We ran r²SCAN on the (01-15) surface plane of Ca3(BO3)2 (tricalcium borate) (No. 167) and found that its γ_surf is 0.87 J m-2.

When the (331) surface plane of Mg-Ti-Os-Ir compound MgTiOsIr (No. 216) is calculated with r²SCAN, the γ_surf is 2.52 J m-2.